{"formula": "monoclinic Ni3CoSe8", "sg": "C2/m, No. 12", "xc": "r2SCAN+rVV10", "energy above hull [meV/atom]": 1, "cohesive energy [eV/atom]": 3.79, "states at Fermi level [per eV per atom]": 0.28, "unenhanced Sommerfeld coefficient [mJ/(mol K²)]": 7.8, "density [g/cm³]": 6.64}
{"formula": "tetragonal Pd5Au2In", "sg": "I4/mmm, No. 139", "xc": "r2SCAN", "energy above hull [meV/atom]": 2, "cohesive energy [eV/atom]": 4.02, "states at Fermi level [per eV per atom]": 0.51, "unenhanced Sommerfeld coefficient [mJ/(mol K²)]": 9.68, "density [g/cm³]": 13.47, "formation energy with spin-orbit coupling [eV/atom]": -0.309}
{"formula": "orthorhombic RhSbSe", "sg": "Pmn2_1, No. 31", "expt.": "RhSbSe (pyrite type, P213): density = 8.56 g/cm³ (298 K, ordered, X-ray density)", "xc": "r2SCAN", "energy above hull [meV/atom]": 13, "cohesive energy [eV/atom]": 4.13, "states at Fermi level [per eV per atom]": 0.06, "unenhanced Sommerfeld coefficient [mJ/(mol K²)]": 0.45, "density [g/cm³]": 8.09, "formation energy with spin-orbit coupling [eV/atom]": -0.620}
{"formula": "orthorhombic TiIr6Ga5", "sg": "Immm, No. 71", "xc": "r2SCAN", "energy above hull [meV/atom]": 34, "cohesive energy [eV/atom]": 5.71, "states at Fermi level [per eV per atom]": 0.27, "unenhanced Sommerfeld coefficient [mJ/(mol K²)]": 7.8, "density [g/cm³]": 15.29, "formation energy with spin-orbit coupling [eV/atom]": -0.545}
{"formula": "tetragonal Au2SiTe4", "sg": "I-42m, No. 121", "xc": "r2SCAN+rVV10", "energy above hull [meV/atom]": 104, "cohesive energy [eV/atom]": 3.19, "states at Fermi level [per eV per atom]": 0.54, "unenhanced Sommerfeld coefficient [mJ/(mol K²)]": 8.89, "density [g/cm³]": 7.53, "formation energy with spin-orbit coupling [eV/atom]": 0.022}
{"formula": "rhombohedral CuAu6", "sg": "R-3m, No. 166", "xc": "r2SCAN", "energy above hull [meV/atom]": 44, "cohesive energy [eV/atom]": 3.47, "states at Fermi level [per eV per atom]": 0.27, "unenhanced Sommerfeld coefficient [mJ/(mol K²)]": 4.41, "density [g/cm³]": 17.52, "formation energy with spin-orbit coupling [eV/atom]": 0.022}
{"formula": "tetragonal Fe5B3", "sg": "I4/mcm, No. 140", "xc": "r2SCAN", "vibrational entropy (50 K) [J/(mol K)]": 3.2, "vibrational entropy (100 K) [J/(mol K)]": 24.8, "vibrational entropy (200 K) [J/(mol K)]": 86.4, "vibrational entropy (298 K) [J/(mol K)]": 142.4, "vibrational entropy (600 K) [J/(mol K)]": 263.2, "vibrational entropy (1000 K) [J/(mol K)]": 360.8}
{"formula": "orthorhombic ScCoGe", "sg": "Pnma, No. 62", "xc": "r2SCAN", "vibrational entropy (50 K) [J/(mol K)]": 4.5, "vibrational entropy (100 K) [J/(mol K)]": 22.2, "vibrational entropy (200 K) [J/(mol K)]": 58.8, "vibrational entropy (298 K) [J/(mol K)]": 85.2, "vibrational entropy (600 K) [J/(mol K)]": 135.3, "vibrational entropy (1000 K) [J/(mol K)]": 173.1}
{"formula": "SrNi3Sb3", "sg": "R-3c", "case": "element: Sr", "xc": "a learned potential, harmonic, on a structure that the potential relaxed and DFT didn't", "ratio of the lowest phonon gap's upper edge to its lower (1 if there is no gap) by a learned potential": 1.19, "zero-point energy by a learned potential [meV per atom]": 25.3, "vibrational entropy at 298 K by a learned potential [J/(mol K)]": 277.2, "mean frequency of Sr's vibrations by a learned potential [cm⁻¹]": 101, "root-mean-square displacement of Sr along one axis at 298 K by a learned potential [Å]": 0.121}
{"formula": "V5Mo2Cr", "sg": "Pbam", "xc": "r2SCAN", "energy above hull [meV/atom]": 97, "cohesive energy [eV/atom]": 4.75, "states at Fermi level [per eV per atom]": 0.72, "unenhanced Sommerfeld coefficient [mJ/(mol K²)]": 13.60, "density [g/cm³]": 7.54}
{"formula": "Cu3S2", "sg": "P-421m", "xc": "r2SCAN", "energy above hull [meV/atom]": 0.0, "cohesive energy [eV/atom]": 3.79, "states at Fermi level [per eV per atom]": 0.66, "unenhanced Sommerfeld coefficient [mJ/(mol K²)]": 7.75, "density [g/cm³]": 5.53}
{"formula": "rhombohedral In2CoNiSn2", "sg": "R3m, No. 160", "xc": "PBEsol+DMFT", "electronic heat capacity coefficient γ [mJ/(mol K²)]": 10.086}
{"formula": "hexagonal Sc3RuPd2Ga3", "sg": "P-62m, No. 189", "xc": "r2SCAN", "energy above hull [meV/atom]": 2, "cohesive energy [eV/atom]": 4.71, "states at Fermi level [per eV per atom]": 0.61, "unenhanced Sommerfeld coefficient [mJ/(mol K²)]": 12.87, "density [g/cm³]": 7.21}
{"formula": "hexagonal Nb2NiAl3", "sg": "P6_3/mmc, No. 194", "xc": "r2SCAN", "energy above hull [meV/atom]": 0.0, "cohesive energy [eV/atom]": 5.29, "states at Fermi level [per eV per atom]": 0.27, "unenhanced Sommerfeld coefficient [mJ/(mol K²)]": 3.84, "density [g/cm³]": 6.09}
{"formula": "glassy W0.6Zr0.26Ta0.14", "xc": "r2SCAN", "remark": "a learned potential made the glass", "states at Fermi level [per eV per atom]": 0.80, "bare Sommerfeld coefficient [×10⁻⁴ k_B/K per atom]": 2.3}
{"formula": "Mg2Au3Sn", "sg": "P4/mmm", "xc": "r2SCAN", "energy above hull [meV/atom]": 81, "cohesive energy [eV/atom]": 3.22, "states at Fermi level [per eV per atom]": 0.24, "unenhanced Sommerfeld coefficient [mJ/(mol K²)]": 3.36, "density [g/cm³]": 11.14, "formation energy with spin-orbit coupling [eV/atom]": -0.397}
{"formula": "tetragonal FeTi2Ga2", "sg": "P4/mbm, No. 127", "xc": "PBEsol+DMFT", "electronic heat capacity coefficient γ [mJ/(mol K²)]": 19.610}
{"formula": "Ba4PdSi3", "sg": "Pmm2", "xc": "r2SCAN", "energy above hull [meV/atom]": 77, "cohesive energy [eV/atom]": 3.81, "states at Fermi level [per eV per atom]": 0.44, "unenhanced Sommerfeld coefficient [mJ/(mol K²)]": 8.40, "density [g/cm³]": 4.81}
{"formula": "Sc3In2GaN6", "sg": "P2/m", "xc": "PET-OMAD-S (machine-learned potential)", "lowest optical phonon at the zone centre (negative if imaginary) [cm⁻¹]": 102.9, "mean linear thermal expansion coefficient at 300 K [10⁻⁶/K]": 9.942, "mean Grüneisen parameter at 300 K": 1.937, "heat capacity at constant pressure at 300 K [J/(mol K)]": 246.7, "entropy at 298.15 K [J/(mol K)]": 245.8}
{"formula": "monoclinic Ba6BiTe2At3", "sg": "C2/m, No. 12", "xc": "r2SCAN+rVV10", "energy above hull [meV/atom]": 0.0, "states at Fermi level [per eV per atom]": 0.43, "unenhanced Sommerfeld coefficient [mJ/(mol K²)]": 12.1, "density [g/cm³]": 5.92, "formation energy with spin-orbit coupling [eV/atom]": -1.621}
{"formula": "monoclinic Y2Ir2Cu", "sg": "C2/c, No. 15", "xc": "r2SCAN", "energy above hull [meV/atom]": 34, "cohesive energy [eV/atom]": 5.96, "states at Fermi level [per eV per atom]": 0.46, "unenhanced Sommerfeld coefficient [mJ/(mol K²)]": 5.40, "density [g/cm³]": 10.63, "formation energy with spin-orbit coupling [eV/atom]": -0.670}
{"formula": "As0.28Sb0.1Te0.38Se0.24 glass", "xc": "r2SCAN+rVV10", "remark": "a learned potential made the glass", "vibrational entropy at 300 K [k_B per atom]": 5.56, "zero-point energy [meV/atom]": 21.3}
{"formula": "La3Y", "sg": "Cmmm", "xc": "r2SCAN", "energy above hull [meV/atom]": 23, "cohesive energy [eV/atom]": 3.96, "states at Fermi level [per eV per atom]": 1.49, "unenhanced Sommerfeld coefficient [mJ/(mol K²)]": 14.00, "density [g/cm³]": 5.82}
{"formula": "trigonal PtSeS", "sg": "P3m1, No. 156", "xc": "r2SCAN+rVV10", "vibrational entropy (50 K) [J/(mol K)]": 7.8, "vibrational entropy (100 K) [J/(mol K)]": 25.5, "vibrational entropy (200 K) [J/(mol K)]": 60.9, "vibrational entropy (298 K) [J/(mol K)]": 86.7, "vibrational entropy (600 K) [J/(mol K)]": 136.5, "vibrational entropy (1000 K) [J/(mol K)]": 174.3}